Calculated properties

## hexagonal Mo2W3Mg4N10H2 (space group P63/mmc, no. 194), (0001) surface plane
r²SCAN+rVV10 results
semilocal electron affinity χ = E_vac − EC: 0.79 eV

## tetragonal ordered Cd0.5Zn0.5Te (space group P-4m2, no. 115)
r²SCAN+rVV10 results
remark: without LO-TO splitting
highest-frequency Γ mode without LO–TO splitting: 172 cm^-1

## orthorhombic ZrMgY (space group Pmmn, no. 59)
r²SCAN results
width of the hyperbolic region: 0.00 eV
mean imaginary part of the interband dielectric function from 800 to 2500 nm: 48

## rhombohedral CsNF6 (space group R-3m, no. 166)
r²SCAN results
formation energy relative to the convex hull: 235 meV per atom
cohesion energy: 2.16 eV per atom
D_calc: 3.38 g/cm^3

## Ra3CdNb2O9 (space group P-3m1)
r²SCAN results
me* in the ab plane: 1.3 m_e
electron m* (∥ c): 5.1 m_e

## monoclinic SnNb6Ti2 (space group C2/m, no. 12)
r²SCAN results
compression modulus: 152 GPa

## rhombohedral Pt3PdCa2 (space group R-3m, no. 166)
r²SCAN results
Ca-3d N(EF) per eV per Ca atom: 0.22
Pd-4d N(EF) per eV per Pd atom: 0.53
Pt-5d N(EF) per eV per Pt atom: 0.60

## SrY3Zn4 (space group P4/mmm)
r²SCAN results
product of resistivity and electron mean free path along the least favourable axis: 18.7 ×10⁻¹⁶ Ω m²